When TaIrRh [P6_3/mmc, No. 194] is calculated with DFT (r2SCAN), the unit cell volume (6 atoms) is 91.08 Å³.
When FeCoPdNi [Pmm2, No. 25] is calculated with DFT-PBE, the volume of the unit cell is 148.1 Å³, the number of atoms in the cell is 12 and the volume per atom is 12.34 Å³.
We ran r2SCAN+rVV10 on BaAs [P-62m, No. 189] and found that its cell volume V is 429.0 Å³ and its number of atoms in the cell is 12.
We ran DFT-PBEsol on orthorhombic platinum silicide [Pnma, No. 62] and found that its unit cell volume (8 atoms) is 119.1 Å³.
When InGa2Al3N6 [Pm, No. 6] is calculated with MACE-MPA-0 (machine-learned potential), the unit cell volume is 141.2 Å³ and the number of formula units Z is 1.
We ran PET-OMAD-S (machine-learned potential) on zinc-blende GaSb [F-43m] and found that its volume of the unit cell is 228.1 Å³, its number of formula units Z is 4 and its volume per atom is 28.51 Å³.
We ran DFT-PBEsol on TaW5 [Cmmm, No. 65] and found that its unit cell volume is 191.3 Å³, its number of formula units Z is 2 and its volume per atom is 15.94 Å³.
We ran DFT (r2SCAN) on PrMgRh [Pnma, No. 62] and found that its volume of the conventional unit cell (12 atoms) is 265.0 Å³ and its volume per atom is 22.08 Å³.
We ran DFT-PBEsol on ZrPdGe2Si2 [C2, No. 5] and found that its unit-cell volume (12 atoms) is 193.4 Å³.
When HgCd4S2Te3 [R3m, No. 160] is calculated with DFT-PBEsol, the unit cell volume (hexagonal axes) is 907.7 Å³ and the number of formula units Z is 3.
We ran DFT (r2SCAN) on ScTiN2 [I4_1/amd, No. 141] and found that its cell volume V (16 atoms) is 165.1 Å³.
When CuCdVO4 [Cmcm, No. 63] is calculated with r2SCAN+U+rVV10, the volume of the conventional unit cell is 346.6 Å³ and the number of atoms in the cell is 28.